r2SCAN+rVV10 gives Bi₄Ag₃La₃ (space group I4̄3d, no. 220) an E_f of -0.76 eV/atom.

PET-MAD-S 1.6 (machine-learned potential) gives Zn₄ZrY (space group F4̄3m, no. 216) an E_f of -0.34 eV/atom.

r2SCAN+rVV10 predicts that RaCuCmSe₃ (space group Cmcm, no. 63) has an E_f of -1.75 eV/atom.

r2SCAN+U predicts that a configurationally random alloy of Pr₀.₇₅Y₀.₂₅VO₃ (space group Pnma, no. 62) has an E_f of -3.21 eV/atom.

MACE-MPA-0 (machine-learned potential) gives Al₂CuCoRu₂Ti₂ (space group I4̄, no. 82) an E_f of -0.62 eV/atom.

PBEsol gives Ag₈Ta (space group I4/mmm, no. 139) an E_f of 0.18 eV/atom.

r2SCAN gives Ga₈Co₂Mn (space group Cmmm, no. 65) an E_f of -0.15 eV/atom.

r2SCAN predicts that Ga₃IrBa (space group Pm3̄m, no. 221) has an E_f of -0.53 eV/atom.

r2SCAN+rVV10 predicts that PuAgNaBr₆ (space group P3̄1c, no. 163) has an E_f of -1.37 eV/atom.

r2SCAN+rVV10 gives La5PdSe4 (space group I4/mmm) an E_f of -1.95 eV/atom.

LDA predicts that GaScCO (space group R3̄m, no. 166) (remark: doubtful: it includes the strain energy of another functional's geometry) has an E_f of -1.57 eV/atom.

r2SCAN gives AgNi₃ (space group I4/mmm, no. 139) an E_f of 0.27 eV/atom.

r2SCAN gives FeHf₆As₂ (space group P6̄2m, no. 189) an E_f of -0.63 eV/atom.

r2SCAN gives ordered Mg₀.₅Zn₁.₅Au (space group Immm, no. 71) an E_f of -0.28 eV/atom.

PBEsol predicts that LuYGe₂ (space group Pbcm, no. 57) (superlattice period 2 + 2) has an E_f of -0.92 eV/atom.

r2SCAN+rVV10 gives In₅KI₆ (space group C2/m, no. 12) an E_f of -0.66 eV/atom.

r2SCAN predicts that CoLaN₃ (space group P1̄, no. 2) has an E_f of -0.60 eV/atom.

r2SCAN predicts that Hf3Ti2NbN6 (space group C2/m) has an E_f of -1.77 eV/atom.

r2SCAN gives TiVCo (space group Amm2) an E_f of -0.18 eV/atom.

r2SCAN predicts that CdWS4 (space group I41/a) has an E_f of -0.55 eV/atom.

optB88-vdW gives Sn₃Zn₂Ba (space group P6/mmm, no. 191) an E_f of -0.24 eV/atom.

r2SCAN gives Rh₃Hf₇ (space group P6₃mc, no. 186) an E_f of -0.54 eV/atom.

r2SCAN+D3(BJ) predicts that RbNaGe2H6 (space group Pm) (remark: doubtful: it includes the strain energy of another functional's geometry) has an E_f of -0.13 eV/atom.

PBEsol gives SnIn₂Ni₅ (space group I4/mmm, no. 139) an E_f of -0.09 eV/atom.

r2SCAN+SOC gives MoNbTa (space group I4/mmm, no. 139) an E_f of -0.07 eV/atom.

r2SCAN+U gives VNb₂O₅ (space group P2₁/c, no. 14) an E_f of -2.67 eV/atom.

r2SCAN gives Zn₂Ag₂SrBa (space group P3̄m1, no. 164) an E_f of -0.26 eV/atom.

r2SCAN gives Eu₂Ba₃Si₂N₆ (space group C2/c, no. 15) an E_f of -1.20 eV/atom.

PBEsol gives Sc4Li2Al3Ga (space group Amm2) an E_f of -0.29 eV/atom.

r2SCAN+D4 predicts that BiNa₂IO₆ (space group Fm3̄m, no. 225) (remark: doubtful: it includes the strain energy of another functional's geometry) has an E_f of -1.19 eV/atom.

BEEF-vdW gives Mo₃Nb₂Se₁₀ (space group Cm, no. 8) (remark: doubtful: it includes the strain energy of another functional's geometry) an E_f of -0.70 eV/atom.

HSE06 predicts that YPo (space group Fm-3m) (remark: doubtful: it includes the strain energy of another functional's geometry) has an E_f of -1.15 eV/atom.